DFT results

r²SCAN run on Ca2Zn12Al5 (R-3m) finished: zinc 3d occupation number per atom = 10, E_F-referenced center of mass of the occupied Zn 3d partial DOS = -8.07 eV, aluminum 3p occupation number per atom = 3.1, E_F-referenced center of mass of the occupied Al 3p partial DOS = -4.38 eV
r²SCAN+rVV10 run on CdSn2F6 (P-1) finished: distance to the convex hull = 3 meV/atom, cohesive energy of the solid = 3.98 eV atom⁻¹, volumetric mass density = 5.44 g/cc, DFT+SOC formation energy = -2.463 eV atom⁻¹
r²SCAN+U run on Sc2CrVO6 (R3) finished: oxygen 2p occupation number per atom = 5.0, normalized first moment of the occupied O 2p projected density of states about the VBM = -3.99 eV
r²SCAN shifted to the HSE06 gap run on Ac2Zr2O7 (Fd-3m) finished: direct absorption edge (α = 10 μm⁻¹) = 6.33 eV, direct absorption coefficient at 589 nm = 0.00 per μm, limiting efficiency of a 0.5-micrometre-thick solar cell based on the direct absorption spectrum = 0.0 %
r²SCAN run on BaTb2PdO5 (P4/mbm), T = 600 K finished: frequency at 50% cumulative lattice thermal conductivity for 100 nm grains = 78 cm-1, frequency at 90% cumulative lattice thermal conductivity for 100 nm grains = 388 cm-1
GGA-PBEsol run on ordered Cd0.5Zn0.5S0.25Se0.75 (P3m1) finished: electron effective mass m* = 0.09 m_e
r²SCAN0 run on SrCd2Sb2 (P-3m1), at the r2SCAN+rVV10 geometry finished: computed VBM–CBM gap = 1.44 eV
r²SCAN+rVV10 run on Sn0.48Ge0.2In0.16Zn0.16O1.76 glass (remark: a learned potential made the glass) finished: specific mass = 6.17 g/cc
HSE run on K4MnO4 (P-1) finished: computed VBM–CBM gap = 2.43 eV
r²SCAN run on CdTeS3 (P21/c) finished: computed VBM–CBM gap = 2.13 eV
r²SCAN+U run on MnPtCr2O8 (Cmmm) finished: solar-weighted absorptance of an optically thick sample = 73 %, VLT (10 nm film) = 71 %, hyperbolic bandwidth = 0.00 eV, average interband ε₂ between 800 and 2500 nm = 8.5
r²SCAN run on defect chalcopyrite cadmium aluminum sulfide (I-4) finished: volumetric mass density = 3.072 g/cc, average nearest-neighbor distance ⟨d_NN⟩ = 2.299 Å, unit-cell parameter a = 5.597 Å, lattice parameter c = 10.16 Å, average distance from the S site to its 3 nearest neighbors = 2.355 Å [experiment: density 3.06 g/cm³ (thiogallate), a = 5.564, c = 10.32 Å (defect chalcopyrite, 298 K)]
G0W0+BSE run on ordered Ti0.5Zr0.5O2 (Pmc21) finished: E_b (lowest direct exciton) = 1.128 eV, lowest optically allowed excitonic transition energy = 4.110 eV, index of refraction n at a wavelength of 589 nm accounting for electron-hole attraction = 1.918 [experiment: Ti0.5Zr0.5O2 (Pbcn): refractive index 2.2 (film, at 500 nm)]
HSE run on quartz (silicon(IV) oxide) (P3221), F_{i}–Al_{Si} pair (remark: Al_Si–F_i can rearrange into a lower defect; F_i can rearrange into a lower defect) finished: complex binding energy for Al_{Si} (q = -1) + F_{i} (q = 0) → (Al_{Si}-F_{i}) (q = -1) (positive means attraction) = 0.45 eV, complex binding energy for Al_{Si} (q = -1) + F_{i} (q = -1) → (Al_{Si}-F_{i}) (q = -2) (positive means attraction) = -1.04 eV
r²SCAN0 run on InGaS2 (Pmn21), -2.4% uniaxial strain along [010], other dimensions held finished: computed minimum direct band gap = 3.800 eV
r²SCAN+U+rVV10 run on WBr3Cl (P-1) finished: electron DOS mass m_de = 7.3 m_e, effective conduction band density of states (300 K) = 4.9e+20 per cm³, ΔE to next CB (same spin) = 0.11 eV, hole eff. mass = 4.8 m_e, m*_DOS,h = 5.2 m_e, effective density of states in the valence band at 300 K = 3e+20 per cm³
r²SCAN run on RhZn2Ge (P63/mmc) finished: resistivity–mean free path product along the worst axis = 67.6 ×10⁻¹⁶ Ω m²
r²SCAN run on Sr2La3Sn4 (P21/c) finished: μ_0M_s = 0.035 T, spin polarization ratio at the Fermi level = 55 %
r²SCAN run on La4ZnSn3 (Pmm2) finished: elastic constant C44 = 26.2 GPa, elastic constant C55 = 20.7 GPa, elastic constant C66 = 57.1 GPa
r²SCAN run on ZrTcSb (I4/mmm) finished: average interband ε₂ between 800 and 2500 nm = 20
r²SCAN run on La12Ni6P (Im-3) finished: phosphorus 3p occupation number per atom = 3.9, E_F-referenced center of mass of the occupied P 3p partial DOS = -2.65 eV
r²SCAN run on RaMnS3 (P63/mmc) finished: manganese 3d occupation number per atom = 5.3, normalized first moment of the occupied Mn 3d projected density of states about the VBM = -3.51 eV, sulfur 3p occupation number per atom = 4.9, normalized first moment of the occupied S 3p projected density of states about the VBM = -2.62 eV
r²SCAN shifted to the HSE06 gap run on ErCu(TeO3)2Cl (P21/c) finished: static index of refraction (electronic only) = 1.92, high-frequency dielectric constant = 3.69, refractive index at a wavelength of 589 nm = 1.96, double refraction at long wavelengths = 0.164, Δn at 589 nm = 0.182, Abbe number (ν_d) = 32
r²SCAN run on Pb2BiIrO8 (Cmmm) finished: computed VBM–CBM gap = 0.00 eV